| Compound | Symmetry | Theory | Remark | Result |
|---|---|---|---|---|
| Y9C3O2NF6 | Cm | r²SCAN | - | total spin moment 0.00 μB/formula unit |
| protactinium copper carbide Pa2CuC2 | I4/mmm | r²SCAN | - | total spin moment 0.00 μB per formula unit |
| lithium magnesium tin selenide Li2MgSn2Se4 | R3m | r²SCAN+rVV10 | - | total magnetic moment 0.00 μB per formula unit |
| Fe5Al3 | Im-3m | r²SCAN | - | total spin moment 12.04 μB per formula unit |
| Rb-Ga-Sn compound RbGaSn | P6_3/mmc | r²SCAN+rVV10 | - | total spin moment 0.00 μB per formula unit |
| ZnAs2 | C2221 | r²SCAN | - | net magnetisation 0.00 μB per formula unit |
| lanthanum magnesium aluminum sulfide La2MgAl2S7 | P-42_1m | r²SCAN | - | magnetic moment 0.00 μB/formula unit |
| Na5Fe3Sb2O10 | P1 | r²SCAN+U | the magnetic order is undecided | magnetic moment 4.0 μB per formula unit |
| Li4C4Bi | P-3m1 | r²SCAN | - | magnetic moment per formula unit 0.00 μB |
| KPbLaCl6 | P-6 | r²SCAN+rVV10 | - | magnetic moment per formula unit 0.00 μB |
| Mg-Ni-Zn-Sn compound MgNiZnSn | F-43m | r²SCAN | - | total magnetic moment 0.00 μB per formula unit |
| baddeleyite-type TaON | - | rev-vdW-DF2 | - | magnetic moment per formula unit 0.00 μB |
| Ag4Hg3Sn2Se9 | P1 | r²SCAN+rVV10 | - | total magnetic moment per formula unit 0.00 μ_B |
| barium manganese arsenide BaMn2As2 | I4/mmm | GGA-PBEsol | in its own antiferromagnetic order | magnetic moment per formula unit 0.00 μB |
| lithium copper sulfide Li2Cu4S3 | C2/m | r²SCAN | - | magnetic moment 0.00 μB/formula unit |
| NaCl-type TmSb | - | r²SCAN | other calculations of this phase find no net moment | net magnetisation 1.69 μB per formula unit |